DFT results

- ScZr5C6 (No. 12): DFT-r2SCAN elastic stiffness constant C11 417 GPa, elastic stiffness constant C12 116 GPa, elastic stiffness constant C13 119 GPa, elastic stiffness constant C22 419 GPa, elastic stiffness constant C23 120 GPa, elastic stiffness constant C33 414 GPa
- Ba2Zr7O16 (No. 148): DFT-r2SCAN elastic shear modulus 86 GPa, elastic modulus (E) 224 GPa
- Hf6N5 (No. 12), neutral vacant nitrogen site (site 2 of 3), N-rich environment, 33 atoms per supercell: DFT-PBEsol formation enthalpy 3.69 eV
- C6H11Cl3O2 (P21/c), at 2 GPa: DD-RSH-CAM theoretical bandgap energy 9.57 eV
- Ba3GeO5 (I4/mcm), O vacancy, site 4c at 0 0 0, in the growth that favours it most: r²SCAN with HSE06 band edges (remark: further charges may be stable; The perfect crystal gains by a distortion that a defect or a carrier set off in another calculation, so it is probably unstable at 0 K, and these numbers are for the undistorted form) defect formation enthalpy with the Fermi energy at midgap 0.29 eV
- TlIn2AlF6 (No. 2): r²SCAN shifted to the HSE06 gap index of refraction at 589 nm for light polarized 46° from the c-axis 1.97, refractive index n at 49° from [010] (λ = 589 nm) 2.10, index of refraction at 589 nm along a principal axis tilted 25° from a 2.43
- SrBi2O6 (P-31m), (10-11) surface, ending in O over O and Bi: DFT-r2SCAN E − E_VBM of occupied surface states 0.50 eV, scalar surface stress ½ Tr f (positive if tensile) 0.8 N/m
- Ca2ZnSi2O7 (No. 113), compare: mixture: LDA against the same mixture relaxed again formation energy with respect to competing phases (LDA) 14 meV per atom